NiAs₂O₆ (P-31m, #162) by HSE06 => volume of the unit cell 87.48 Å³, number of formula units Z 1
Mn3Co4Ga (I4/mmm) by r2SCAN => volume of the unit cell 182.9 Å³, number of atoms in the cell 16
Mo₃RuSc₁₇O₃₆ (P1, #1) by r2SCAN => volume of the unit cell (57 atoms) 645.8 Å³
MgAs3P (Pc) by BEEF-vdW => volume of the unit cell (Z = 2) 233.3 Å³